When MgY2B6 (space group P6/mmm) is calculated with DFT-r2SCAN, the volume per atom is 11.4 A^3/atom.

We ran r²SCAN+rVV10 on C12H38CuN16O12 (space group P-1, #2) and found that its volume per atom is 8.2 A^3/atom.